DFT results

When HgMn4PaS8 (mercury manganese protactinium sulfide) (space group No. 160) is calculated with r2SCAN, the intraband plasma frequency is 1.22 eV, the rms electron group velocity at EF is 2.10 ×10⁵ m/s, the figure of merit ρ0λ is 72.9 ×10⁻¹⁶ Ω m², the minimum plasma frequency is 0.70 eV, the largest principal plasma frequency is 1.41 eV and the ρλ product along the best axis is 55.5 ×10⁻¹⁶ Ω m².

We ran r2SCAN on LaGaGe (lanthanum gallium germanide) (space group No. 156) and found that its intraband plasma frequency is 2.06 eV, its rms electron group velocity at EF is 4.82 ×10⁵ m/s, its figure of merit ρ0λ is 59.4 ×10⁻¹⁶ Ω m², its minimum plasma frequency is 1.79 eV, its largest principal plasma frequency is 2.18 eV and its ρλ product along the best axis is 55.6 ×10⁻¹⁶ Ω m².

We ran r2SCAN on Ba2Ir3AuSn4 (space group P-4m2) and found that its intraband plasma frequency is 3.55 eV, its rms electron group velocity at EF is 4.17 ×10⁵ m/s, its figure of merit ρ0λ is 17.7 ×10⁻¹⁶ Ω m², its minimum plasma frequency is 1.80 eV, its largest principal plasma frequency is 4.15 eV and its ρλ product along the best axis is 13.1 ×10⁻¹⁶ Ω m².

When LuNiSn4 (space group Cmmm) is calculated with r2SCAN, the intraband plasma frequency is 4.31 eV, the rms electron group velocity at EF is 6.67 ×10⁵ m/s, the figure of merit ρ0λ is 19.9 ×10⁻¹⁶ Ω m², the minimum plasma frequency is 2.49 eV, the largest principal plasma frequency is 5.25 eV and the ρλ product along the best axis is 13.5 ×10⁻¹⁶ Ω m².

We ran r2SCAN on LaRh5As2 (lanthanum rhodium arsenide) (space group No. 71) and found that its intraband plasma frequency is 3.49 eV, its rms electron group velocity at EF is 3.68 ×10⁵ m/s, its figure of merit ρ0λ is 16.7 ×10⁻¹⁶ Ω m², its minimum plasma frequency is 2.81 eV, its largest principal plasma frequency is 4.09 eV and its ρλ product along the best axis is 12.7 ×10⁻¹⁶ Ω m².

We ran r2SCAN on Ca4Pd3Pt (space group P4/mmm) and found that its intraband plasma frequency is 3.69 eV, its rms electron group velocity at EF is 6.04 ×10⁵ m/s, its figure of merit ρ0λ is 23.8 ×10⁻¹⁶ Ω m², its minimum plasma frequency is 3.67 eV, its largest principal plasma frequency is 3.72 eV and its ρλ product along the best axis is 22.7 ×10⁻¹⁶ Ω m².

We ran r2SCAN on MoMn3N (space group Pm-3m) and found that its intraband plasma frequency is 2.88 eV, its rms electron group velocity at EF is 2.82 ×10⁵ m/s and its figure of merit ρ0λ is 17.8 ×10⁻¹⁶ Ω m².

We ran r2SCAN on Sr2Cu2Sn intermetallic (space group No. 71) and found that its intraband plasma frequency is 2.72 eV, its rms electron group velocity at EF is 5.23 ×10⁵ m/s, its figure of merit ρ0λ is 37.3 ×10⁻¹⁶ Ω m², its minimum plasma frequency is 2.34 eV, its largest principal plasma frequency is 3.01 eV and its ρλ product along the best axis is 35.1 ×10⁻¹⁶ Ω m².

We ran r2SCAN on Sc4RhIr2Ga intermetallic (space group No. 166) and found that its intraband plasma frequency is 4.30 eV, its rms electron group velocity at EF is 5.74 ×10⁵ m/s, its figure of merit ρ0λ is 15.9 ×10⁻¹⁶ Ω m², its minimum plasma frequency is 4.03 eV, its largest principal plasma frequency is 4.43 eV and its ρλ product along the best axis is 15.2 ×10⁻¹⁶ Ω m².

When Pd3Au2In8 intermetallic (space group No. 65) is calculated with r2SCAN, the intraband plasma frequency is 6.06 eV, the rms electron group velocity at EF is 9.64 ×10⁵ m/s, the figure of merit ρ0λ is 13.4 ×10⁻¹⁶ Ω m², the minimum plasma frequency is 5.76 eV, the largest principal plasma frequency is 6.52 eV and the ρλ product along the best axis is 11.8 ×10⁻¹⁶ Ω m².

We ran r2SCAN on ScMg2TiCu4 intermetallic (space group No. 123) and found that its intraband plasma frequency is 4.51 eV, its rms electron group velocity at EF is 4.21 ×10⁵ m/s, its figure of merit ρ0λ is 11.3 ×10⁻¹⁶ Ω m², its minimum plasma frequency is 4.46 eV, its largest principal plasma frequency is 4.60 eV and its ρλ product along the best axis is 10.7 ×10⁻¹⁶ Ω m².

We ran r2SCAN on Ni4Al11 intermetallic (space group No. 2) and found that its intraband plasma frequency is 4.55 eV, its rms electron group velocity at EF is 6.01 ×10⁵ m/s, its figure of merit ρ0λ is 15.5 ×10⁻¹⁶ Ω m², its minimum plasma frequency is 4.09 eV, its largest principal plasma frequency is 4.83 eV and its ρλ product along the best axis is 14.3 ×10⁻¹⁶ Ω m².